Calculated properties

Q: What does vdW-DF-cx give for Y2SeS2 [Immm]?
A: The density is 3.97 g/cc and the energy above the convex hull of competing phases is 52 meV atom⁻¹.